Calculated properties

* GeBiSb3S7 (space group P3m1): rev-vdW-DF2 unit cell volume (12 atoms) 287.2 Å³, volume per atom 23.93 Å³
* Ru3Ti2Al (space group P-3m1): PBEsol unit cell volume 82.64 Å³, number of atoms in the cell 6
* Rb₂CuBrCl₃ (space group Aea2): r²SCAN+U+rVV10 volume of the conventional unit cell 802.8 Å³, number of formula units Z 4, volume per atom 28.67 Å³
* Ag₃ThI₂Cl₆ (space group C2/m): r²SCAN+rVV10 unit cell volume 683.8 Å³, number of formula units Z 2, volume per atom 28.49 Å³
* HfTa₂V₃C₆ (space group P4/mmm): PET-MAD-S 1.6 (machine-learned potential) volume of the unit cell 124.8 Å³, number of atoms in the cell 12, volume per atom 10.40 Å³
* FeMoO₄(OH) (space group C2/c): r²SCAN+U unit cell volume (32 atoms) 409.0 Å³, volume per atom 12.78 Å³
* Ti₄VN₄ (space group I4/m): SevenNet-l3i5 (machine-learned potential) volume of the conventional unit cell 186.9 Å³, number of formula units Z 2
* SrP₄ (space group P2₁/c): r²SCAN+D4 cell volume 251.0 Å³, number of atoms in the cell 10